Computed values

Crystal; Symmetry; Theory; Net magnetic moment [μB per atom]
Mg2Ti3O8; P63mc; r2SCAN+rVV10; 0.0